DFT results

At the r2SCAN with HSE06's shift level, amorphous Al50Si50 oxynitride with 38% N (remark: a learned potential made the glass) shows a calculated optical gap E_opt from Tauc extrapolation of 5.010 eV and a n(633 nm) of 1.776.
According to r²SCAN, Sr2MgF6 (P21/c) has an energy above the convex hull of 65 meV atom⁻¹, an E_coh per atom of 5.22 eV atom⁻¹ and a density of 3.92 g/cm3.